Crystal, Symmetry, Case, Functional, Remark, Result, measured
Ba₄NbTaO₉, P6₃/m, random solid solution, DFT (r2SCAN), -, volume per atom 17.7 Å3/atom, -
(0001) A-Gd₂O₃ surface, -, O termination above Gd, DFT (r2SCAN), -, mean tensile surface stress (τ_11 + τ_22)/2 4.1 N/m, -
Pb₄SSe₂Te, R3m, -, hybrid DFT (HSE06), -, a 4.386 Å; cell length c 42.99 Å; D_calc 7.972 g/cc; mean nearest-neighbour (NN) spacing 3.073 Å; minimum first-shell distance around S 3.015 Å; longest S bond length in the first coordination shell 3.016 Å, -
C₁₀H₆CuN₆O₈, P1̄, -, r²SCAN+rVV10, -, volume per atom 10.4 Å3/atom, -
Sc3Y4BN8, P3m1, -, hybrid DFT (HSE06), -, calculated E_gap 0.61 eV, -
C₁₈H₁₀Cl₈CuF₄N₂S₂, P1̄, -, r²SCAN+rVV10, -, paramagnetic Curie–Weiss temperature -1.0 K, -
Y₂Si₃O₃N₄ melilite, -, -, r²SCAN+SOC, -, spin-splitting energy ΔE (VB) 0.00 meV; conduction-band spin splitting Δ_c 0.00 meV, -
Bi3S4, R-3m, -1.6% biaxial strain in the (0001) plane, r²SCAN+D3(BJ), -, density of states within about 0.2 eV of the Fermi energy 0.338 states/eV per atom; direction-averaged in-plane stress σ_ip (positive for tension) -1.408 GPa, -
dravite (NaMg₃Al₆Si₆O₁₈(BO₃)₃(OH)₄), -, -, DFT (r2SCAN), -, average on-site harmonic force constant for sodium 44 N/m; average on-site harmonic force constant for magnesium 204 N/m; average on-site harmonic force constant for aluminum 321 N/m; average on-site harmonic force constant for hydrogen 291 N/m; average on-site harmonic force constant for silicon 781 N/m; average on-site harmonic force constant for boron 645 N/m, -
Li₂ZnSnSTe₃, Cm, -, optB88-vdW, -, CBM effective mass 0.21 m₀, -
ZrO₂, Pnma, -, DFT (r2SCAN), -, principal EFG component V_zz at the Zr site 4.23 ×10²¹ V/m²; EFG asymmetry parameter η at the Zr site 0.28; magnitude of the Zr quadrupole coupling constant 18.0 MHz; highest zero-field quadrupole resonance frequency of the Zr nuclei 5.32 MHz, -
Sr₁₂MgZn₆, Im3̄, -, DFT (r2SCAN), -, ΔE_f -0.12 eV atom⁻¹, -
HfNb₂Zn, P4/mmm, -, DFT (r2SCAN), -, calculated E_gap 0.00 eV, -
hexagonal LiZnSb, P6₃mc, -, DFT (r2SCAN), -, D_calc 5.31 g/cc; formation energy ΔE_cp relative to the most competing phases -45 meV per atom; E_coh 2.32 eV atom⁻¹, density 5.222 g/cm³ (GaGeLi type)
(100) Nb₆PtGa surface, I4/mmm, 9.5 Å film, HSE12s, doubtful: it includes the strain energy of another functional's geometry, specific surface energy 2.21 J/m2, -
MoGe₂, Fddd, on the lattice of TiGe2, DFT (r2SCAN), -, mean nearest-neighbour (NN) spacing 2.619 Å; average of the 10 shortest interatomic distances from the Mo site 2.784 Å, -
(311) Sr₂YbReO₆ surface, Fm3̄m, SrO (out of SrO₂) termination above O, DFT (r2SCAN), -, E_vac − E_F 2.52 eV, -
MgFeRuP2, I-4m2, -, DFT (r2SCAN), -, shear modulus of elasticity 69.9 GPa; E 181 GPa; Poisson's ratio ν 0.29; D_calc 5.79 g/cc; bulk modulus 144 GPa; A^U 0.31, -
KCm(NH2)4, C2/c, -, DFT (r2SCAN), -, VB1–VB2 splitting in the spin channel of the VBM 0.06 eV, -
Sc₆AuZn₃, P2₁/m, -, DFT (r2SCAN), -, volume per atom 20.1 Å3/atom, -
Mg₂Ta₂Sc, I4/mmm, -, SevenNet-0 (machine-learned potential), -, volume per atom 19.9 Å3/atom, -
SrMg₂N₂, P3̄m1, -, hybrid DFT (HSE06), -, calculated direct band gap 2.88 eV, -
CsRbCa₂As₂, P4mm, -, r²SCAN+rVV10, -, average Bader volume of Cs 42.5 Å³; average Bader volume of Rb 33.0 Å³; average Bader volume of Ca 15.8 Å³; average Bader volume of As 52.5 Å³, -
Ge-fresnoite (Ba₂TiGe₂O₈), P4bm, -, DFT (r2SCAN), -, percent change in lattice parameter a per 1% change in volume 0.19; linear strain along c (%) per 1% increase in volume 0.63, -
ZnSnP2, P-4m2, -, DFT (r2SCAN), -, √⟨u²⟩ per Cartesian component for Zn at 298 K 0.099 Å; √⟨u²⟩ per Cartesian component for Sn at 298 K 0.086 Å; √⟨u²⟩ per Cartesian component for P at 298 K 0.086 Å, -
ordered AgTe₀.₅S₀.₅, P1, -, r²SCAN+rVV10, -, avg. Bader charge (Ag) 0.25 e; avg. Bader charge (Te) 0.16 e; avg. Bader charge (S) -0.67 e, -
NbRu3P2, Pmc21, -, DFT (r2SCAN), -, C11 350 GPa; C12 222 GPa; C13 189 GPa; C22 455 GPa; C23 191 GPa; C33 359 GPa, -
VFe4Ga, C2/m, -, DFT (r2SCAN), -, magnetization M 1.34 μB/atom, -
Ba₂RhTiO₆, Fm3̄m, -, DFT (r2SCAN), -, "L* value 54; a* value 3; CIELAB b* (+ yellow, − blue) -8; metric chroma C*_ab 9", -
Fm-3m PbTe(100) on Cmce Ta3I7(001), -, -, r²SCAN+rVV10, -, work of separation W_sep 0.196 J/m2; minimum distance across the interface d_min 3.34 Å; interfacial dipole energy 0.194 eV, -
FrAuUSe3, Cmcm, -, r²SCAN+rVV10, -, D_calc 8.16 g/cc; formation energy E_f calculated with spin–orbit coupling (SOC) -1.238 eV atom⁻¹, -
(100) Ta₂NiSi₂ surface, C2/m, 8.3 Å film, DFT-LDA, -, density of states within about 0.2 eV of the Fermi energy 0.739 states/eV per atom, -